- monoclinic Rb2PuBr4 (space group No. 12): r2SCAN+rVV10 magnetic moment 0.86 μB/atom
- orthorhombic SrCrN3 (space group No. 63): r²SCAN magnetic moment 0.20 μB/atom
- Ti6MoFe5 (space group Cmmm): r²SCAN magnetic moment 0.22 μB/atom
- hexagonal Dy3Ag3Si2Ge (space group No. 189): GGA-PBEsol magnetic moment 1.61 μB/atom
- monoclinic ZnNiSb2S5 (space group No. 14): r2SCAN+rVV10 magnetic moment 0.00 μB/atom
- orthorhombic Na2CuF5 (space group No. 44): r²SCAN magnetic moment 0.00 μB/atom
- orthorhombic BaCu3O4 (space group No. 65), ε_[100] = -1.5%, uniaxial: GGA-PBEsol (remark: doubtful) magnetic moment 0.05 μB/atom
- CsV3Br12 (space group R3c): r2SCAN+U+rVV10 magnetic moment 0.25 μB/atom
- tetragonal Zr2FeCo (space group No. 123): r²SCAN magnetic moment 0.32 μB/atom
- orthorhombic Sr2Ca3 (space group No. 72): r²SCAN magnetic moment 0.12 μB/atom
- rhombohedral BaThP2 (space group No. 166): r²SCAN magnetic moment 0.00 μB/atom
- orthorhombic La3CoSn2 (space group No. 62): r²SCAN magnetic moment 0.02 μB/atom
- La4CoSn (space group C2/m): r²SCAN (remark: the magnetic order is undecided) magnetic moment 0.05 μB/atom
- rhombohedral Sr4Ca3MnO8 (space group No. 166): r2SCAN+U magnetic moment 0.00 μB/atom
- CrGe2F6 (space group P-1): revPBE0 magnetic moment 0.44 μB/atom
- Mn3Ga (space group Fm-3m): PBEsol+SOC magnetic moment 0.60 μB/atom [expt.: Mn3Ga (cubic D0_3, Fm-3m): saturation moment per atom 0.133 μB (film, 300 K, on V-buffered MgO, possible atomic disorder)]
- tetragonal NiPd6Pt (space group No. 123): r²SCAN magnetic moment 0.44 μB/atom
- tetragonal BaCuAl (space group No. 129): r2SCAN+rVV10 magnetic moment 0.11 μB/atom
- YMn2Si2 (space group I4/mmm): r²SCAN magnetic moment 0.90 μB/atom
- CrW2Se2S4 (space group R3m): r2SCAN+rVV10 magnetic moment 0.00 μB/atom
- orthorhombic Ba2OS (space group No. 59): r2SCAN+rVV10 magnetic moment 0.00 μB/atom
- Sc14Hf15N30 (space group P-3m1): r²SCAN magnetic moment 0.00 μB/atom
- orthorhombic VCo2B4 (space group No. 71): r²SCAN magnetic moment 0.00 μB/atom
- cubic Ta2NbIr (space group No. 225): r²SCAN magnetic moment 0.00 μB/atom